First-principles data

At the r²SCAN level, GaCu₂Sc in P6₃/mmc shows a G of 59.2 GPa, a Young's modulus of 152 GPa, a negative ratio of transverse to axial strain of 0.28, a density of 6.65 g/cm³, a bulk modulus of elasticity of 115 GPa and a Ranganathan–Ostoja-Starzewski anisotropy index of 0.09.